First-principles data

Within a dielectric-dependent hybrid+SOC, the LaLu0.25Al0.75O3/Sr0.5Pb0.5Ti0.5Ge0.5O3 interface grown on SrTiO3(001) is found to have a hole barrier from the first layer into the second of -0.575 eV, a calculated first layer's gap of 6.045 eV and a calculated second layer's gap of 3.562 eV.
Within a dielectric-dependent hybrid+SOC, PbHf0.75Ti0.25O3/Sr0.5Pb0.5SnO3 on PbHf0.75Ti0.25O3(001) is found to have a hole barrier from the first layer into the second of 0.425 eV, a calculated first layer's gap of 3.374 eV and a calculated second layer's gap of 3.276 eV.
Within HSE06+SOC, ZnO/Mg0.0625Cd0.125Zn0.8125O on GaN(10−10) (remark: this method failed a lab check: barrier for holes) is found to have a hole barrier from the first layer into the second of -0.034 eV.
Within a dielectric-dependent hybrid+SOC, Ba0.5Sr0.5Zr0.75Sn0.25O3/LaInO3 on PrScO3(001) is found to have a hole barrier from the first layer into the second of -0.810 eV, a calculated first layer's gap of 6.157 eV and a calculated second layer's gap of 4.899 eV.
Within a dielectric-dependent hybrid+SOC, the Ag0.5K0.5NbO3/Ag0.5K0.5TaO3 interface grown on AgNbO3(001) is found to have a hole barrier from the first layer into the second of 0.244 eV, a calculated first layer's gap of 2.68 eV and a calculated second layer's gap of 3.59 eV.
NaTa0.5Nb0.5O3/KNbO3 on NaTa0.5Nb0.5O3(001) was studied in a dielectric-dependent hybrid+SOC, where its hole barrier from the first layer into the second equals -0.171 eV, its calculated first layer's gap equals 3.959 eV and its calculated second layer's gap equals 2.997 eV.
Within a dielectric-dependent hybrid+SOC, the KNbO3/Pb0.5Sr0.5TiO3 interface grown on KTaO3(001) is found to have a hole barrier from the first layer into the second of -0.869 eV, a calculated first layer's gap of 2.902 eV and a calculated second layer's gap of 2.618 eV.
Within a dielectric-dependent hybrid+SOC, the LaScO3/KSb0.5Ta0.5O3 interface grown on GdScO3(001) is found to have a hole barrier from the first layer into the second of 0.583 eV, a calculated first layer's gap of 6.21 eV and a calculated second layer's gap of 5.16 eV.
Within a dielectric-dependent hybrid+SOC, the La0.5Y0.5Al0.75In0.25O3/Y0.5La0.5GaO3 interface grown on LSAT(001) is found to have a hole barrier from the first layer into the second of 0.068 eV, a calculated first layer's gap of 7.036 eV and a calculated second layer's gap of 6.073 eV.
the SrTiO3/YScO3 interface grown on SrTiO3(001) was studied in a dielectric-dependent hybrid+SOC, where its hole barrier from the first layer into the second equals 0.315 eV, its calculated first layer's gap equals 3.447 eV and its calculated second layer's gap equals 6.835 eV.
Within a dielectric-dependent hybrid+SOC, SrZr0.75Sn0.25O3/Ba0.5Ca0.5Zr0.25Hf0.75O3 on Ba0.5Ca0.5Zr0.25Hf0.75O3(001) is found to have a hole barrier from the first layer into the second of -0.0334 eV, a calculated first layer's gap of 6.25 eV and a calculated second layer's gap of 5.90 eV.
Within HSE06+SOC, the In0.375Al0.5625Ga0.0625P/GaAs interface grown on Al0.3125Ga0.6875As(001) is found to have a hole barrier from the first layer into the second of -0.768 eV, a calculated first layer's gap of 2.124 eV and a calculated second layer's gap of 1.293 eV.
the GaN/Ga0.1875Al0.8125N interface grown on AlN(0001) was studied in HSE06+SOC (remark: this method failed a lab check: barrier for holes), where its hole barrier from the first layer into the second equals 0.787 eV.
the LaGaO3/La0.5Bi0.5Al0.25Sc0.75O3 interface grown on La0.5Bi0.5Al0.25Sc0.75O3(001) was studied in a dielectric-dependent hybrid+SOC, where its hole barrier from the first layer into the second equals -0.712 eV, its calculated first layer's gap equals 5.504 eV and its calculated second layer's gap equals 4.074 eV.
Within a dielectric-dependent hybrid+SOC, the PbHfO3/BaZrO3 interface grown on PbZrO3(001) is found to have a hole barrier from the first layer into the second of 1.047 eV, a calculated first layer's gap of 3.298 eV and a calculated second layer's gap of 5.262 eV.
Within a dielectric-dependent hybrid+SOC, the NaTaO3/PbGeO3 interface grown on LaAlO3(001) is found to have a hole barrier from the first layer into the second of -1.384 eV, a calculated first layer's gap of 4.474 eV and a calculated second layer's gap of 0.870 eV.
the β-Ga2O3/β-AlGaO3 interface grown on β-Ga2O3(001) was studied in a dielectric-dependent hybrid+SOC (remark: this method failed a lab check: barrier for holes), where its hole barrier from the first layer into the second equals 0.140 eV.
β-Al0.5Ga1.5O3/β-Al0.75Ga1.25O3 on β-Al0.5Ga1.5O3(001) was studied in a dielectric-dependent hybrid+SOC (remark: this method failed a lab check: barrier for holes), where its hole barrier from the first layer into the second equals 0.086 eV.